DFT results

- melilite-type Y2Be2GeO7 (201), terminated by half a plane of O over half a plane of O and O: r2SCAN change in distance of the outermost O atoms from the slab midplane on relaxation -0.29 Å
- tetragonal HfAl2Ge (101) in #139, terminated by half a plane of Ge over Al: r2SCAN change in distance of the outermost Ge atoms from the slab midplane on relaxation -0.25 Å
- tetragonal BaPd2Sb2 (103) in #139, terminated by Pd over Sb: r2SCAN+rVV10 change in distance of the outermost Pd atoms from the slab midplane on relaxation -0.61 Å
- SrS in Pm-3m, (211) surface, ending in SrS over SrS: r2SCAN change in distance of the outermost Sr atoms from the slab midplane on relaxation -0.19 Å, change in distance of the outermost S atoms from the slab midplane on relaxation -0.01 Å
- monoclinic CaNb2O3(PO4)2 (100) in #15, terminated by half a plane of CaO over O: r2SCAN change in distance of the outermost Ca atoms from the slab midplane on relaxation -0.51 Å, change in distance of the outermost O atoms from the slab midplane on relaxation -0.15 Å
- hexagonal titanium arsenide (10-11) in #194, terminated by half a plane of As over As and Ti: r2SCAN change in distance of the outermost As atoms from the slab midplane on relaxation 0.06 Å
- tetragonal K2NaNiF6 (100) in #139, terminated by 2 F over K2NaNiF2: r2SCAN+U change in distance of the outermost F atoms from the slab midplane on relaxation -0.22 Å
- tetragonal RbPrTe4 (100) in #125, terminated by 2 Te over RbPr: r2SCAN+rVV10 change in distance of the outermost Te atoms from the slab midplane on relaxation 0.06 Å
- cubic Pd3Ag2S (110) in #213, terminated by half a plane of Pd2S2 over Pd: r2SCAN change in distance of the outermost Pd atoms from the slab midplane on relaxation -0.45 Å, change in distance of the outermost S atoms from the slab midplane on relaxation -0.08 Å
- chalcopyrite copper gallium sulfide (102), terminated by CuGaS2 over CuGaS2: r2SCAN change in distance of the outermost Cu atoms from the slab midplane on relaxation -0.46 Å
- triclinic Sr13Rh2 (111) in #2, terminated by Sr over Sr, Sr, Sr, Sr, Sr and Rh: r2SCAN change in distance of the outermost Sr atoms from the slab midplane on relaxation -0.13 Å
- monoclinic lithium chromium pyrophosphate (100) in #4, terminated by O over O: r2SCAN+U change in distance of the outermost O atoms from the slab midplane on relaxation 0.09 Å
- tetragonal CaCuF4 (100) in #140, terminated by 2 F over CaCu: r2SCAN change in distance of the outermost F atoms from the slab midplane on relaxation -0.06 Å
- tetragonal Y5ScMg4 (101) in #123, terminated by 0.5 Mg (out of YMg) over YMg0.5 (out of YMg), YMg and YSc: r2SCAN change in distance of the outermost Mg atoms from the slab midplane on relaxation 0.03 Å
- monoclinic Y6Bi5Se (131) in #12, terminated by Y6Bi5Se over Y6Bi5Se: r2SCAN+rVV10 change in distance of the outermost Y atoms from the slab midplane on relaxation -0.18 Å, change in distance of the outermost Bi atoms from the slab midplane on relaxation 0.22 Å, change in distance of the outermost Se atoms from the slab midplane on relaxation -0.10 Å
- orthorhombic KNa2FeO3 (100) in #62, terminated by half a plane of Na4O2 over KFeO: r2SCAN+U change in distance of the outermost O atoms from the slab midplane on relaxation -0.12 Å
- tetragonal LaB2C2 (100) in #127, terminated by half a plane of La over B: r2SCAN change in distance of the outermost La atoms from the slab midplane on relaxation -0.14 Å
- tetragonal MnFe4SiB2 (001) in #140, terminated by half a plane of Si over 2 Fe: r2SCAN change in distance of the outermost Si atoms from the slab midplane on relaxation -0.03 Å
- tetragonal Ca5Zn2In (101) in #140, terminated by half a plane of Ca over Ca and Zn: r2SCAN change in distance of the outermost Ca atoms from the slab midplane on relaxation -0.12 Å